Simulation summary

In2CoY6 (space group Fm-3m) / r²SCAN / net magnetization: 0.25 μ_B/atom
CoPd2Ni (space group I4/mmm) / HSE12 / net magnetization: 0.94 μ_B/atom
Tl2Ba2CaCu2O8 (Tl-2212) (space group I4/mmm) / r2SCANh (remark: in its own antiferromagnetic order) / net magnetization: 0.00 μ_B/atom
LiPt (space group P-6m2) / r²SCAN / net magnetization: 0.00 μ_B/atom
ZnAu2PtBa8 (space group P2/m) / r²SCAN / net magnetization: 0.02 μ_B/atom
MgTi2CON (space group P4/nmm) / r²SCAN / net magnetization: 0.00 μ_B/atom
CoZn3O4 (space group Pmn2_1) / r2SCAN+U / net magnetization: 0.00 μ_B/atom
Ta6FeMn2O18 (space group C2/m) / r2SCAN+U / net magnetization: 0.00 μ_B/atom
TiPa2La2N5 (space group Immm) / r²SCAN / net magnetization: 0.10 μ_B/atom
NdS2 (space group P21/c) / r2SCAN+rVV10 (remark: 4f moments left out) / net magnetization: 0.00 μ_B/atom
Pu2ClF6 (space group Immm) / r²SCAN / net magnetization: 1.00 μ_B/atom
VNiF6 (space group R-3) / r2SCAN+U / net magnetization: 0.00 μ_B/atom